1. C24H36N2O6 (#2): r2SCAN+rVV10 volume of the unit cell (68 atoms) 548.8 Å³, volume per atom 8.070 Å³
2. Pd8BiSe2 (#2): r²SCAN unit cell volume (Z = 1) 186.2 Å³
3. Ni2SiP (#31): GGA-PBEsol unit cell volume 94.48 Å³, number of atoms in the cell 8, volume per atom 11.81 Å³
4. SrPb3Te4 (Cmmm): PET-OMat-S (machine-learned potential) unit-cell volume 579.0 Å³, number of formula units Z 2, volume per atom 36.19 Å³